Calculated properties

Compound	Symmetry	Functional	Remark	Result
P₂S₇	P-1, #2	r2SCAN+rVV10	-	magnetic moment per formula unit 0.00 μB
Al₂Ni₉Ta	P4/mmm, #123	DFT-r2SCAN	-	magnetic moment per formula unit 0.78 μB
RuRbCs₂O₄	C2, #5	DFT-r2SCAN	-	total magnetic moment 0.00 μB/formula unit
Mn2FeAl	P4/mmm	DFT-PBEsol	another spin order may be lower	total magnetic moment 5.37 μB/formula unit
RbLaTa2O7	P4/mmm	DFT-HSE06	-	total spin moment 0.00 μB per formula unit
Mn₄YSe₈	R-3m, #166	DFT-r2SCAN	-	magnetic moment 15.00 μB/formula unit
HfGdN₂	R-3m, #166	DFT-r2SCAN	other calculations of this phase find no net moment	magnetic moment 7.05 μB/formula unit
AlNaP₂S₆	Fdd2, #43	DFT-r2SCAN	-	magnetic moment per formula unit 0.00 μB
CuAgCsF₅	C2/c, #15	DFT-r2SCAN	-	magnetic moment per formula unit 0.00 μB
terlinguaite (Hg₂OCl)	-	r2SCAN+rVV10	-	total magnetic moment 0.00 μB/formula unit
GaCo₅Mn₄	R-3m, #166	DFT-r2SCAN	the magnetic order is undecided	net moment per formula unit 0.00 μB
ZrCrCN	P3m1	DFT-r2SCAN	another spin order may be lower	total spin moment 2.21 μB/formula unit